Task: give the experimental result for CaFe2As2 (tetragonal, I4/mmm, 10 atoms per cell, 175 K).
Answer: unit cell volume 178.5 Å³